{"compound": "LaSF (lanthanum sulfofluoride)", "space_group": "P6₃/mmc", "method": "r2SCAN meta-GGA", "unit cell volume [Å³]": 117.8, "number of formula units Z": 2}